Calculated properties

the study of adsorption in HSE06+D4 (starting from r2SCAN's structures) gives the (110) surface of tetragonal HfTiN2 [P4/mmm] an adsorption energy of H by HSE06+D4 of -0.42 eV.

the study of adsorption in HSE06+D4 (starting from r2SCAN's structures) gives the (100) surface of W5ReSi12 [Cmmm] an adsorption energy of H by HSE06+D4 of -0.85 eV, an adsorption energy of Cl by HSE06+D4 of -1.42 eV and an adsorption energy of H less that of Cl by HSE06+D4 of 0.57 eV.

the study of adsorption in HSE06+D4 (starting from r2SCAN+rVV10's structures) gives the (112) surface of tetragonal MoRe2As7 [I4/mmm] an adsorption energy of H by HSE06+D4 of -0.46 eV.